Calculations on Ti$_2$ReB$_3$ (space group Pnma) with r2SCAN yield a unit-cell volume (24 atoms) of 241.2 Å³. Calculations on HfZrTaNbSn$_2$ (space group C2) with r²SCAN+SOC yield a conventional cell volume of 252.1 Å³ and a number of formula units Z of 2. With PBEsol, we obtain for ZnRuP2 (space group R3m) a unit cell volume (hexagonal axes, Z = 3) of 221.0 Å³ and a volume per atom of 18.41 Å³. Calculations on Mg$_2$RuH$_6$ (space group Fm$\bar{3}$m) with r²SCAN+rVV10 yield a volume of the conventional unit cell of 285.8 Å³ and a number of atoms in the cell of 36. Calculations on MoPd$_2$ (space group I4/mmm) with EAM (force field) yield a unit cell volume of 94.85 Å³ and a number of formula units Z of 2. With PBE, we obtain for GaAlNAs (space group R3m) a unit cell volume (hexagonal axes) of 199.0 Å³ and a number of formula units Z of 3. With PBEsol, we obtain for Al3GaInP5 (space group R3m, No. 160) a volume of the unit cell (hexagonal axes) of 639.8 Å³ and a number of formula units Z of 3. With r2SCAN, we obtain for lead(IV) sulfide (PbS$_2$) (space group Pnnm) a cell volume of 168.7 Å³ and a number of atoms in the cell of 6. With PBE, we obtain for B3 aluminum phosphide a conventional cell volume of 167.4 Å³ and a number of formula units Z of 4. With r²SCAN+D3(BJ)-ATM+SOC, we obtain for Ti$_4$CuInN$_2$ (space group P$\bar{6}$m2) a unit cell volume (Z = 1) of 105.6 Å³. With HSE06, we obtain for CaYBiSe$_4$ (space group Pnma) a unit cell volume of 773.1 Å³ and a number of formula units Z of 4. Calculations on Mn$_2$CoAu (space group P4/mmm) with PBEsol (remark: not the ground state) yield a cell volume of 54.02 Å³ and a number of atoms in the cell of 4. With r2SCAN, we obtain for BaSrPb2O6 (space group Pmc21) a volume of the conventional unit cell of 306.2 Å³ and a number of formula units Z of 2. Calculations on ZrCoSi$_3$ (space group Cmmm) with PBE yield a volume of the unit cell (20 atoms) of 301.4 Å³. Calculations on AgIn$_6$Ti$_{16}$Se$_{32}$ (space group R3m) with r2SCAN yield a unit-cell volume (hexagonal axes) of 3920 Å³, a number of atoms in the cell of 165 and a volume per atom of 23.76 Å³. Calculations on lithium ozonide (LiO$_3$) (space group Imm2) with PBEsol yield a volume of the conventional unit cell of 74.93 Å³ and a number of atoms in the cell of 8.